Simulation summary

compound, space group, case, theory, remark, result
rhombohedral ScNaTe2, "R-3m, no. 166", -, DFT-r2SCAN, -, magnetic moment per atom 0.00 μB per atom
Ag(110) contact to 1L Bi2Te3, -, -, r2SCAN+rVV10, -, work of separation without relaxation 0.848 J/m²; vertical distance between the monolayer and the surface 2.37 Å; contact work function 4.18 eV
melt-quenched amorphous Hf0.7Al0.23Ta0.07O1.92, -, -, r2SCAN+rVV10, a learned potential made the glass; this method failed its lab check; its conductivities tend to be low, Allen-Feldman thermal conductivity at 600 K 0.978 W/m-K
VCr5RhNi, P1, on the lattice of Ta5VRhNi, DFT-r2SCAN, doubtful, magnetic moment per atom 0.99 μB per atom
Mn0.75Mo0.25O2, "P4_2/mnm, no. 136", randomly mixed alloy, r2SCAN+U, -, mean nearest-neighbor Mo–O bond distance 1.96 Å; mean nearest-neighbor Mn–O bond distance 1.94 Å
Ca6MnN5, P63/mcm, -, r2SCAN shifted to the HSE06 gap, -, theoretical optical absorption onset relative to E_g 0.20 eV; energy at which direct absorption first reaches 10 per micrometre 2.98 eV; direct contribution to the absorption coefficient at 589 nm 0.00 per μm; ideal solar cell efficiency for a 0.5 μm thick absorber with direct absorption only 11.4 %
triclinic CuP10, "P-1, no. 2", "H_i defect, at the chemical potential limit most favorable to the defect", r2SCAN+rVV10 with HSE06 band edges, -, "E_f(q = +1, E_F = E_VBM) 0.60 eV; E_f(q = 0, E_F = E_VBM) 1.84 eV; E_f(q = -1, E_F = E_VBM) 2.80 eV"
tetragonal GaRb2F5, "P4/mmm, no. 123", -, DFT-r2SCAN, -, Bader volume averaged over Rb sites 25.3 Å^3; Bader volume averaged over Ga sites 6.4 Å^3; Bader volume averaged over F sites 15.4 Å^3
tetragonal Rh2Ca5Sb, "I4/mcm, no. 140", -, DFT-r2SCAN, -, ω_p 2.11 eV; rms band velocity at the Fermi level 3.15 ×10⁵ m/s; ρ_0λ product 38.4 ×10⁻¹⁶ Ω m²; lowest Drude plasma frequency 1.89 eV; largest principal value of ω_p 2.22 eV; best-axis ρλ 35.3 ×10⁻¹⁶ Ω m²
orthorhombic SiGe, "Imm2, no. 44", "S_Ge defect (next to 4 Si), substituted fraction x = 1/16", DFT-r2SCAN, doubtful, ΔE_sub 1.44 eV
orthorhombic Hf4SrBa3O12, "Amm2, no. 38", biaxially strained by +3.6% in the (001) plane, DFT-PBEsol, -, wavenumber of the lowest-lying optical phonon at the Brillouin zone centre (negative if imaginary) -54.76 cm⁻¹; one-third of the trace of the high-frequency dielectric tensor 4.681; static refractive index n(0) averaged over directions 2.163
La3AlSe6, Cmc21, -, r2SCAN and r2SCAN+rVV10, -, maximum polar LO phonon wavenumber 381 cm⁻¹
orthorhombic NbTa2Cs3O9, "Cmmm, no. 65", -, DFT-PBEsol, -, formation energy per atom -2.45 eV/atom
Ag2CdGeTe4, I-42m, -, Boltzmann equation in the hybrid HSE06, -, "κ_C/(κ_P + κ_C) at room temperature (phonon BTE, HSE06) 6.69 %; ratio of κ_L along the most conductive direction to that along the least conductive at room temperature (Boltzmann transport, HSE06) 1.27; smallest eigenvalue of κ_lat (HSE06, phonon BTE, T = 300 K) 1.13 W/m-K; average phonon linewidth as a percentage of frequency at room temperature from a BTE calculation at the HSE06 level 4.59 %; orientation-averaged phonon thermal conductivity at room temperature calculated with the HSE06 hybrid functional 1.3 W/m-K"
cubic PuPtRa2O6, "Fm-3m, no. 225", -, r2SCAN shifted to the HSE06 gap, -, energy at which direct absorption first reaches 10 per micrometre 3.08 eV; direct contribution to the absorption coefficient at 589 nm 0.00 per μm; ideal solar cell efficiency for a 0.5 μm thick absorber with direct absorption only 7.0 %
triclinic FeS2O8, "P1, no. 1", -, r2SCAN+U, -, theoretical band gap 0.14 eV
CsGaTe2, P-1, -, DFT-r2SCAN, -, hole eff. mass (directional harmonic avg.) 1.442 mₑ; G_VRH 3.94 GPa; aggregate Young's modulus Y (VRH) 10.58 GPa; energy relative to the C2/c phase 1.65 meV per atom; VRH Poisson's ratio 0.344
Na5BrCl4, R-3m, -, DFT-r2SCAN, -, E_hull 4 meV per atom; cohesive energy per atom 3.23 eV/atom; D_calc 2.44 g cm⁻³
tetragonal Zr12HfMg3, "P4/mmm, no. 123", "neutral V_Zr defect (site 2 of 5), 32-atom cell, chemical potentials of the pure elements", DFT-r2SCAN, -, defect formation enthalpy ΔH_f 2.54 eV
MgZnTe2, P-4m2, -, DFT-HSE06, -, V/N 31.3 Å^3/atom
LaGaSe2, Cm, -, r2SCAN+rVV10 and r2SCAN, -, electron Fröhlich parameter α_e 0.820; binding energy of the electron polaron 18 meV; electron polaron mass 0.67 mₑ; Frohlich coupling strength for holes 0.642; E_b (hole polaron) 14 meV; hole polaron effective mass 0.41 mₑ
orthorhombic GaInPSb, "Pmm2, no. 25", +1.5% axial strain in the [100] direction, CHGNet 0.3.0 (machine-learned potential), doubtful: it relaxed to a cell whose proportions differ from the given one's by over 8%, V/N 27.5 Å^3/atom
Bi2MnInO6, P1, -, r2SCAN+U, -, effective density of states at the valence band edge at room temperature 4.7e+19 cm^-3; splitting between the top valence band and the next same-spin band 0.62 eV; E_VBM − E_VBM(opposite spin) 0.62 eV
Pb(NH3)2Br2, C2/m, -, r2SCAN+rVV10, -, occupation n_6s per Pb atom 2.0; band center ε_6s − E_VBM of occupied Pb states -6.04 eV; occupation n_6p per Pb atom 1.1; band center ε_6p − E_VBM of occupied Pb states -2.54 eV; occupation n_2p per N atom 4.3; band center ε_2p − E_VBM of occupied N states -5.12 eV